Computed values

triclinic TlInP2Se6 (P-1, No. 2) | r2SCAN+rVV10 | unit-cell parameter a: 6.470 angstrom | lattice parameter b: 7.585 angstrom | lattice parameter c: 12.169 angstrom | unit-cell parameter α: 100.61 ° | β angle: 93.65 ° | unit-cell parameter γ: 113.30 °
Pt0.5Ni0.5Te2 (P-3m1), random alloy | r2SCAN+rVV10 | average Pt–Te bond length: 2.69 angstrom | average Ni–Te bond length: 2.60 angstrom